formula	symmetry	method	remark	result
Cu4Mn2SnPtS8	Amm2	DFT (PBE)	another spin order may be lower	total magnetic moment per formula unit 6.52 μB
Ni5Pt4Cu4	I4/m	r2SCAN meta-GGA	-	total magnetic moment 4.8 μB per formula unit